BaLa2F8 in C2/m was studied in DFT-r2SCAN, where its electron mass (at 8° from c) equals 10 m_e, its electron mass (at 8° from the normal to the bc plane) equals 20 m_e and its electron mass (along b) equals 24 m_e.

Within DFT-r2SCAN, Na₃Ag₃CdCl₈ in R3̄m is found to have an electron mass (in the ab plane) of 0.40 m_e and an electron mass (along c) of 0.39 m_e.

Within r2SCAN+rVV10, LiPdPaTe₃ in P2₁/m is found to have an electron mass (at 4° from [101]) of 5.1 m_e, an electron mass (along b) of 15 m_e and an electron mass (at 7° from [10−1]) of 31 m_e.

Sr2InZrS5 in Cmc21 was studied in DFT-r2SCAN, where its electron mass (along a) equals 0.51 m_e, its electron mass (along c) equals 0.58 m_e and its electron mass (along b) equals 0.70 m_e.